Simulation summary

Within r2SCAN, the (110) surface plane of Nd2NCl3 [No. 60] (outermost layer a half-occupied layer of Cl, subsurface Cl, from the bulk band edges) (remark: 4f levels left out) is found to have a surface electron affinity of 2.54 eV.
The (001) surface plane of copper magnesium oxide (CuMg2O3) [No. 12] (outermost layer Mg, subsurface O, from the bulk band edges) was studied in HSE06, where its surface electron affinity equals 1.46 eV.
Within r²SCAN+U, the (100) surface plane of cesium potassium iron fluoride (Cs2KFeF6) [No. 225] (outermost layer F, subsurface 2 Cs, from the bulk band edges) is found to have a surface electron affinity of 2.35 eV.
Within r²SCAN+rVV10, the (101) surface plane of rubidium barium tantalum sulfide (RbBaTaS4) [No. 62] (outermost layer 2 S, subsurface Rb, from the bulk band edges) is found to have a surface electron affinity of 2.58 eV.
Within HSE06, the (100) surface of Ni3GeS4 [C2] (ending in S over S and 2 Ni, from the bulk band edges) is found to have a surface electron affinity of 5.02 eV.
The (110) surface of KNa2FeO3 [Pnma] (ending in KFeO over Na4O4, from the bulk band edges) was studied in HSE06, where its surface electron affinity equals 0.38 eV.
Within r2SCAN, the (010) surface plane of ordered Mg0.25Zn0.75F2 [No. 8] (outermost layer MgZn3F8, subsurface MgZn3F8, from the bulk band edges) is found to have a surface electron affinity of 3.23 eV.
Within HSE06, the (0001) surface plane of barium magnesium antimonide (BaMg2Sb2) [No. 164] (outermost layer a half-occupied layer of Ba, subsurface Sb, from the bulk band edges) (remark: The ionisation energy lies outside the usual range, so it may be wrong) is found to have a surface electron affinity of 0.42 eV.
The (001) surface plane of yellow TlI (outermost layer a half-occupied layer of TlI, subsurface TlI, from the bulk band edges) was studied in r²SCAN+rVV10, where its surface electron affinity equals 3.26 eV. Experiment gives TlI (Cmcm) a surface electron affinity of 3 eV.
Within HSE06, the (10-2) surface plane of bismuth aluminum sulfide (BiAlS3) [No. 14] (outermost layer S, subsurface Bi, from the bulk band edges) is found to have a surface electron affinity of 3.20 eV.
Within r²SCAN+rVV10, the (001) surface of C12H12BN8Tl [P-1] (ending in H (out of NH) over half a plane of C2H2, C, H, N (out of NH) and Tl, from the bulk band edges) is found to have a surface electron affinity of 1.05 eV.
Within r2SCAN, the (331) surface plane of strontium osmium hydride (Sr2OsH6) [No. 225] (outermost layer 2 H, subsurface SrH, from the bulk band edges) is found to have a surface electron affinity of 1.30 eV.
Within SOGGA, the (100) surface of ZnInNO [Pca21] (11.7 Å film) is found to have a surface electron affinity of 4.88 eV.
Within HSE06, the (100) surface plane of Ag2MgGeO4 [No. 82] (outermost layer O, subsurface O and Ag2MgGe, from the bulk band edges) is found to have a surface electron affinity of 5.57 eV.
Within PBEsol, a Br dopant on a Cl site in a sheet of TlOCl (substituted fraction x = 1/8) (remark: doubtful) is found to have an electron affinity of 6.20 eV.
The (001) surface plane of copper tungsten oxide (CuWO4) [No. 14] (thickness t = 5.3 Å) was studied in r2SCAN (remark: not the ground state), where its surface electron affinity equals 6.27 eV.